Simulation summary

orthorhombic yttrium nickelate; r2SCAN+U; partial DOS of Y 4d states at E_F per eV and Y atom 0.013; partial DOS of Ni 3d states at E_F per eV and Ni atom 0.18; partial DOS of O 2p states at E_F per eV and O atom 0.13
Bi2Pt7RhSb2 (space group No. 139); r2SCAN; largest magnetic moment from the spin density integrated over an atomic sphere 1.12 μB